DFT results

We ran r2SCAN+rVV10 with HSE06 band edges on a cubic strontium oxide (100)/B1 potassium fluoride (100) heterostructure and found that its valence offset (film less substrate) is 3.48 eV and its conduction offset (film less substrate) is -0.146 eV.
We ran PET-MAD-S 1.6 (machine-learned potential) on barium thioaluminate [I422] and found that its formation energy is -1.8 eV per atom.
We ran r²SCAN on ZrInMnSe$_{3}$ [Cmcm] and found that its electrons per atom (filled shells, Mn 3d) is 5.5, its band centre from the Fermi level (filled shells, Mn 3d) is -3.46 eV, its electrons per atom (filled shells, In 5s) is 1.9, its band centre from the Fermi level (filled shells, In 5s) is -4.21 eV, its electrons per atom (filled shells, In 5p) is 1.0 and its electrons per atom (filled shells, Zr 4d) is 2.9.
When 1T-tantalum disulfide [P$\bar{3}$m1] is calculated with sX-LDA, the computed band gap is 0.0 eV.
When Ta4Fe2N [Fd-3m] is calculated with r2SCAN + SOC, the spin magnetisation is 0.53 T.
When Ca2PtGa10 [I4/mmm] is calculated with r²SCAN, the resistivity times mean free path along worst axis is 38.4 ×10⁻¹⁶ Ω m².
We ran r²SCAN on Sr3Au2In9 [Immm] and found that its interband ε2 (3 eV) is 13 and its interband ε2 (5 eV) is 4.1.
We ran HSE06 on a (100) slab of C$_{5}$H$_{3}$ClCuNS [P2$_{1}$/c] (Cl-terminated, with H beneath, from the bulk band edges) and found that its surface electron affinity is 2.1 eV.
We ran r2SCAN with HSE06 band edges on N substituting for Te in CdCu$_{2}$GeTeS$_{3}$ [Cm] and found that its transition level above valence band (0/-1) is 0.05 eV and its transition level below conduction band (0/-1) is 1.15 eV.
We ran Boltzmann equation in r2SCAN+rVV10 on In$_{2}$CdSiAs$_{4}$ [I$\bar{4}$2m] and found that its ratio of the best direction's lattice thermal conductivity to the worst's at 300 K by the Boltzmann equation in r2SCAN is 1.14, its lattice thermal conductivity in its worst direction at 300 K by the Boltzmann equation in r2SCAN is 7.85 W/(m K), its mean width of the phonons, as a share of their frequency, in r2SCAN with dispersion forces at 300 K is 0.9 % and its mean lattice thermal conductivity at 300 K by the Boltzmann equation in r2SCAN is 8.56 W/(m K).
Measurements on unstrained Ni3Mn (Pm-3m) find an ordered moment of 3.18 μB (powder, for Mn, ordered, W = 0.905, neutron diffraction). We ran HSE06 on Cu3Au-type Ni$_{3}$Mn (ε_[110] = +2%, uniaxial) and found that its density of states within about 0.2 eV of the Fermi level is 0.321 states/eV per atom, its spin polarisation near the Fermi level is -25.21 %, its largest spin moment on one atom is 3.958 μB, its energy relative to the unstrained cell is 2.391 meV/atom and its uniaxial stress, positive in tension is 3.371 GPa.
When Ba2Cu2USe5 [C2/m] is calculated with r2SCAN+rVV10, the energy above hull is 0.0 meV/atom, the cohesive energy is 4.78 eV/atom, the density is 6.66 g/cm³ and the formation energy with spin-orbit coupling is -1.557 eV/atom.